Computed values

Ca8Pd in Fm-3m
functional: DFT-PBEsol
remark: doubtful
DOS near E_F (about ±0.2 eV): 0.975 states/eV per atom
Voigt-Reuss-Hill Poisson ratio ν_VRH: 0.288
longitudinal sound speed in the polycrystalline material: 4.016 km s⁻¹
polycrystalline transverse sound velocity: 2.191 km s⁻¹
Debye temperature (elastic): 217.1 K

cubic NbPt3 in Pm-3m, +1.5% uniaxial strain along [001]
functional: DFT (LDA)
DOS near E_F (about ±0.2 eV): 1.372 states/eV per atom
average Fermi velocity: 2.485 10⁵ m/s

cubic MgTiAuAg in F-43m
functional: DFT-r2SCAN
DOS near E_F (about ±0.2 eV): 0.571 states/eV per atom
average Fermi velocity: 3.841 10⁵ m/s

Y3GaN in Pm-3m, +1.6% uniaxial strain along [001]
functional: DFT-r2SCAN
DOS near E_F (about ±0.2 eV): 0.374 states/eV per atom
directionally averaged bare plasma frequency: 3.229 eV
Drude plasma frequency for light polarized in the basal plane: 3.200 eV
unscreened plasma frequency along c: 3.285 eV
direction-averaged resistivity scaling figure of merit (ρ_0λ): 22.51 10⁻¹⁶ Ω m²
bulk resistivity × MFP, basal plane: 22.91 10⁻¹⁶ Ω m²

trigonal PtNiCuAl3 in P3m1, -1.2% uniaxial strain along [1-100]
functional: DFT-r2SCAN
DOS near E_F (about ±0.2 eV): 0.241 states/eV per atom
directionally averaged bare plasma frequency: 6.058 eV
direction-averaged resistivity scaling figure of merit (ρ_0λ): 12.07 10⁻¹⁶ Ω m²
uniaxial stress (+ tensile, − compressive): -1.857 GPa

YFe2Ge2 in I4/mmm, +1.5% biaxial strain in the (001) plane
functional: DFT-r2SCAN
remark: doubtful: it relaxed to a cell whose proportions differ from the given one's by over 8%
DOS near E_F (about ±0.2 eV): 0.382 states/eV per atom
spin polarization near the Fermi level: -24.17 %
largest local spin magnetic moment μ_spin: 2.752 μB
E(ε) − E(0): 4.664 meV per atom
mean in-plane stress (negative in compression): 2.999 GPa

rhombohedral In5N4P in R3m, -2.25% uniaxial strain along [0001], other dimensions held
functional: rev-vdW-DF2
DOS near E_F (about ±0.2 eV): 0.066 states/eV per atom

orthorhombic InAuSb2 in Cmmm
functional: DFT-PBEsol
DOS near E_F (about ±0.2 eV): 0.541 states/eV per atom
shear modulus (VRH average): 15.17 GPa
isotropic Young's modulus in the Voigt–Reuss–Hill (VRH) scheme: 41.58 GPa
directionally averaged bare plasma frequency: 7.076 eV
direction-averaged resistivity scaling figure of merit (ρ_0λ): 9.767 10⁻¹⁶ Ω m²
Voigt-Reuss-Hill Poisson ratio ν_VRH: 0.370

trigonal Pd2Zn3 in P-3m1
functional: HSE03
DOS near E_F (about ±0.2 eV): 0.301 states/eV per atom

Hf2Zr3N4 in P-3m1
functional: DFT-r2SCAN
DOS near E_F (about ±0.2 eV): 0.428 states/eV per atom

orthorhombic Nb2NiSi2 in Immm
functional: AM05
DOS near E_F (about ±0.2 eV): 0.296 states/eV per atom

hexagonal Ni2Si in P-62m
functional: DFT-HSE06
DOS near E_F (about ±0.2 eV): 0.201 states/eV per atom

monoclinic Mn3Ga2Al2 in C2/m, (100) slab, 8.1 Å film
functional: N12
DOS near E_F (about ±0.2 eV): 0.749 states/eV per atom
spin polarization near the Fermi level: -15.78 %
largest local spin magnetic moment μ_spin: 3.050 μB

C49 ZrSi2
functional: LAK
DOS near E_F (about ±0.2 eV): 0.228 states/eV per atom

hexagonal LuNi3Si2 in P6/mmm, +1.5% biaxial strain in the (0001) plane, other dimensions held
functional: MGGAC
DOS near E_F (about ±0.2 eV): 0.603 states/eV per atom

cubic Ti3Ga in Pm-3n
functional: HISS
DOS near E_F (about ±0.2 eV): 0.935 states/eV per atom

hexagonal Zr2SC in P6_3/mmc, on the lattice of Nb2SC
functional: DFT-PBEsol
DOS near E_F (about ±0.2 eV): 0.168 states/eV per atom

hexagonal Zr3IrCoNiAl3 in P-6, +3.6% biaxial strain in the (0001) plane, other dimensions held
functional: DFT-PBEsol
DOS near E_F (about ±0.2 eV): 0.551 states/eV per atom
mean in-plane stress (negative in compression): 10.52 GPa

Mg3Cu2In in P4/mmm, +0.75% biaxial strain in the (001) plane
functional: DFT-PBEsol
DOS near E_F (about ±0.2 eV): 0.301 states/eV per atom

trigonal PdNi2InSb in P3m1
functional: DFT-HSE06
DOS near E_F (about ±0.2 eV): 0.380 states/eV per atom
shear modulus (VRH average): 44.31 GPa
isotropic Young's modulus in the Voigt–Reuss–Hill (VRH) scheme: 119.6 GPa
C11: 201.0 GPa
C12: 137.6 GPa
C13: 78.80 GPa

orthorhombic Sc3GeTe2 in Fddd, (001) slab, 12.0 Å film
functional: DFT (LDA)
DOS near E_F (about ±0.2 eV): 0.641 states/eV per atom

trigonal NiPd3InBi in P3m1
functional: DFT-r2SCAN
DOS near E_F (about ±0.2 eV): 0.571 states/eV per atom

FeTaF6 in Fm-3m, -2% uniaxial strain along [001]
functional: DFT-PBEsol
DOS near E_F (about ±0.2 eV): 0.579 states/eV per atom
spin polarization near the Fermi level: -100 %
largest local spin magnetic moment μ_spin: 3.247 μB
E(ε) − E(0): 2.978 meV per atom
uniaxial stress (+ tensile, − compressive): -3.240 GPa

trigonal Mo4Si2CN in P-3m1, on the lattice of Ti4Si2CN
functional: DFT (LDA)
DOS near E_F (about ±0.2 eV): 0.870 states/eV per atom